monoclinic Th₂Re₂Si₂C [C2/m, no. 12], conduction electrons | HSE06 + spin-orbit coupling | maximum power factor per unit relaxation time (PF/τ) at 300 K: 3.5 ×10¹⁰ W/(m K² s) | maximum power factor per unit relaxation time (PF/τ) at 600 K: 11 ×10¹⁰ W/(m K² s) | maximum power factor per unit relaxation time (PF/τ) at 900 K: 16 ×10¹⁰ W/(m K² s)
tetragonal holmium titanium germanide (HoTiGe) [P4/nmm, no. 129] | r²SCAN | real dielectric function ε1(633 nm): 11 | imaginary dielectric function ε2(633 nm): 18
cubic thulium lead carbide (Tm₃PbC) [Pm-3m, no. 221] | r²SCAN | D(EF): 0.43 per eV per atom
Sc4InN5 [I4/m] | GGA-PBEsol | electron effective mass: 0.55 mₑ
double perovskite Sr₂ScTaO₆ [P2₁/c, no. 14], Mg substitutional on Sc (MgSc), under the most favorable growth conditions for the defect | r²SCAN with HSE06 band edges (remark: further charges may be stable) | defect formation energy at the valence band maximum (q = +1): 0.70 eV | defect formation energy at the valence band maximum (q = 0): 1.10 eV | defect formation energy at the valence band maximum (q = -1): 1.95 eV
monoclinic neodymium phosphide (NdP₅) [P2₁/m, no. 11] | r²SCAN | energy separation between the two highest valence bands: 0.20 eV
K2NiF4-type Rb2ZnF4 [I4/mmm] | r²SCAN | E_above_hull: 0.0 meV/atom | atomisation energy per atom: 3.78 eV/atom | mass density: 4.44 g/cc
monoclinic IrSiS [P2₁/c, no. 14], Br substitutional on S (BrS), under the most favorable growth conditions for the defect | r²SCAN with HSE06 band edges (remark: further charges may be stable) | defect formation energy at the valence band maximum (q = +1): 1.11 eV | defect formation energy at the valence band maximum (q = 0): 2.89 eV
amorphous Si49N20H17C14 at 2.000 g/cm³ | r²SCAN (remark: a learned potential made the glass) | static relative permittivity: 9.933
Li2ZrF6 [C2/c] | HSE | electronic contribution to the dielectric constant: 2.33 | RI: 1.53 | optical birefringence: 0.044 | electronic zero-frequency reflectivity R(0): 0.043 | electronic polarisability: 6.71 Å³ per formula unit
hexagonal Zr₄InC₂S (11-20) surface [P-6m2, no. 187], 5.0-Å-thick slab | HSE | work function Φ: 3.4 eV
orthorhombic Mg-Ag-Al compound MgAgAl [Cmcm, no. 63], at the lattice parameters of MgCuAl | r²SCAN (remark: doubtful: a control may not isolate what it is meant to, or may not be quite as described) | electron-phonon coupling parameter: 0.461 | electron mean free path (EMFP) at 300 K: 11.25 nm